Computed values

Q: What does r2SCAN+rVV10 give for a single P ↔ S site swap in Nb2PS10 (P21212, #18) (charge: 0)?
A: The ΔE for site exchange of a nearby atom pair is 2.96 eV.

Task: estimate the r2SCAN result for La2Ni3Ge5 (Ibam).
Answer: Ge 4s PDOS per atom integrated over occupied states 1.4, Ge 4s-band center vs. EF (occupied states) -8.89 eV, Ge 4p PDOS per atom integrated over occupied states 2.8 and Ge 4p-band center vs. EF (occupied states) -3.45 eV

Task: estimate the r2SCAN+rVV10 result for the (10-11) surface of CuZnTeI (R3m).
Answer: surface energy per unit area 0.44 J/m2

Task: estimate the PET-OMAD-S (machine-learned potential) result for ZrRu2Ge (P4/mmm, #123).
Answer: B0 209 GPa

Q: What does r2SCAN give for Sc8Ni3 (C2/m, #12)?
A: The shear elastic modulus is 31.7 GPa, the Young's modulus is 83.7 GPa, the Poisson's ratio is 0.32, the density ρ is 4.15 g cm⁻³, the bulk modulus is 77.5 GPa and the universal elastic anisotropy index is 0.56.

Q: What does r2SCAN give for Sr3Ge2B6O16 (P-1, #2) (at 300 kelvin)?
A: The frequency below which phonons contribute 50% of κL is 61 1/cm and the frequency below which phonons contribute 90% of κL is 183 1/cm.

Task: estimate the r2SCAN result for NaVTcS3 (P-1, #2).
Answer: mean V spin magnetic moment including the spin polarization it induces 1.98 Bohr magnetons and mean Tc spin magnetic moment including the spin polarization it induces 0.30 Bohr magnetons

Task: estimate the HSE06 with spin–orbit coupling result for holes in β-SnS (Cmcm).
Answer: maximum power factor per unit relaxation time (PF/τ) for Seebeck magnitudes ≥ 100 μV/K at 300 K 5.3 ×10¹⁰ W/(m K² s)

Q: What does LDA give for SrPtGe2 (R-3m)?
A: The cell volume per atom is 20.8 A^3/atom.

Task: estimate the r2SCAN result for Ba2In3Ga (Cm, #8).
Answer: B0 35 GPa

Q: What does r2SCAN with HSE06 band edges give for a S_O center in Li5ReO6 (C2/m, #12) (Wyck. 4i, x/a = 0.27, y/b = 0, z/c = 0.73) (remark: further charges may be stable)?
A: The zero-phonon energy for hole capture at a centre of charge 0 is 1.85 eV, the lattice relaxation energy for hole capture by the 0 charge state is 1.11 eV, the average phonon energy ⟨ħω⟩ for hole trapping at a defect of charge 0 is 51 meV, the lower bound to the Huang-Rhys S factor for hole capture at a centre in charge state 0 is 21.9, the classical hole capture barrier (q = 0) is 0.12 eV and the peak emission energy Eem for hole capture at charge 0 (if radiative) is 0.74 eV.

Q: What does r2SCAN give for Pd4GeP (Pnma, #62)?
A: The plasma energy ħω_p is 3.49 eV, the rms band velocity at the Fermi level is 4.96 ×10⁵ m/s, the bulk resistivity × electron mean free path is 21.6 ×10⁻¹⁶ Ω m², the lowest Drude plasma frequency is 3.15 eV, the max. plasma freq. is 3.84 eV and the ρ0λ along the best axis is 17.5 ×10⁻¹⁶ Ω m².

Task: estimate the HSE06 result for monoclinic As2Se3 (P21/c) (carriers: electrons).
Answer: HSE06 minimum same-k energy spacing from the lowest conduction band to the next near the conduction band minimum (up to 5 eV) 0.04 eV and limited electron m*_DOS (HSE06) 2.87 m0

Task: estimate the r2SCAN+U shifted to the HSE06 gap result for NiV3O8 (C2).
Answer: long-wavelength limit of the optical refractive index n∞ 1.90, electronic part of the relative permittivity (εel) 3.62, n at 589 nm 2.06, Δn (long-wavelength limit) 0.058, 589 nm birefringence 0.080 and direct-transition absorption onset at α = 1 × 10⁴ cm⁻¹ 2.39 eV

Q: What does PBEsol0 give for In2GaAlSb3As (P1, #1) ((001) in-plane biaxial strain of +2%)?
A: The cell volume per atom is 29.8 A^3/atom.

Task: estimate the r2SCAN with spin–orbit coupling result for C6H16B10 (P-1, #2).
Answer: spin splitting of the valence band 0.00 meV, valence-band spin-splitting coefficient α 0.00 eV Å, CB spin splitting 0.00 meV and spin-splitting coefficient α for conduction electrons 0.00 eV Å

Task: estimate the DD-r2SCANH result for Sr3SbBr3 (Pm-3m) (on the lattice of Sr3AsBr3).
Answer: theoretical electronic band gap 2.61 eV

Q: What does r2SCAN+rVV10 give for (NH4)2SnF6 (P-3m1) (remark: has imaginary modes; without LO-TO splitting)?
A: The highest phonon wavenumber at q = 0 (without LO–TO splitting) is 3463 1/cm.

Q: What does r2SCAN+U give for CrRhTaO6 (P42nm, #102)?
A: The magnetic moment is 0.22 μ_B/atom.

Q: What does r2SCAN+U give for Sr3Fe2O5 (Immm) (at 600 K)?
A: The lattice thermal conductivity κL is 2.9 W m⁻¹ K⁻¹, the lattice thermal conductivity κ_pure of isotopically pure material is 2.9 W m⁻¹ K⁻¹, the κL at 100 nm grain size is 2.4 W m⁻¹ K⁻¹, the phonon thermal diffusivity Dph is 1.1 mm²/s, the isochoric heat capacity per unit volume is 2.73 MJ/(m³ K) and the anharmonic linewidth/frequency (heat-capacity-weighted, %) is 6.8.

Q: What does HSE06 give for Ca2PSb2 (Immm, #71)?
A: The lowest zone-centre optic mode frequency (negative when imaginary) is 49.10 1/cm.

Task: estimate the r2SCAN result for LaPt4In (F-43m).
Answer: 400–700 nm absorption cross section per volume of a sphere in water in the small-particle limit 12 μm²/μm³ and 700–1350 nm absorption cross section per volume of a sphere in water in the small-particle limit 4.4 μm²/μm³

Q: What does r2SCAN give for NpIr2 (Fd-3m)?
A: The saturation magnetisation μ_0M_s is 0.77 T and the spin polarisation P(EF) is 47 %.

Task: estimate the r2SCAN result for Mg2TiB6 (Pbam).
Answer: magnetic moment 0.00 μ_B/atom

Task: estimate the r2SCAN, against HSE06's band edges result for a Bi_Se center in Be4Te3Se (P-4m2, #115).
Answer: acceptor CTL w.r.t. VBM 1.27 eV and min(ET − EV, EC − ET) for the deepest defect level 1.27 eV

Task: estimate the r2SCAN result for AlTiTaO6 (P-31c, #163).
Answer: Al 3p PDOS per atom integrated over occupied states 0.6, occupied Al 3p band centre relative to the VBM -4.29 eV, Ti 3d PDOS per atom integrated over occupied states 1.9, occupied Ti 3d band centre relative to the VBM -3.53 eV, Ta 5d PDOS per atom integrated over occupied states 2.2 and occupied Ta 5d band centre relative to the VBM -4.02 eV

Q: What does r2SCAN+U shifted to the HSE06 gap give for NaMgMn2O4 (P-1)?
A: The long-wavelength limit of the optical refractive index n∞ is 1.93, the electronic part of the relative permittivity (εel) is 3.71, the n at 589 nm is 1.98, the Δn (long-wavelength limit) is 0.176, the 589 nm birefringence is 0.205 and the reciprocal dispersive power is 23.

Task: estimate the r2SCAN result for the cubic double perovskite lead magnesium tungstate(210) surface (half a layer of Pb2O2 termination above MgWO4).
Answer: surface energy per unit area 0.76 J/m2

Q: What does PET-MAD-S 1.6 (machine-learned potential) give for Au2CuZn4 (R-3m, #166)?
A: The cell volume per atom is 15.9 A^3/atom.

Q: What does r2SCAN give for NbCoNi (Cmcm)?
A: The magnetic moment is 0.00 μ_B/atom.

Task: estimate the r2SCAN+U result for iron(II) tantalate (P2, #3).
Answer: magnetic moment 0.00 μ_B/atom

Q: What does r2SCAN give for In4Ga5Sn2 (P2/m, #10)?
A: The CIE 1976 lightness is 94, the a* is 1, the CIELAB b* is 1 and the CIE 1976 a,b chroma is 1.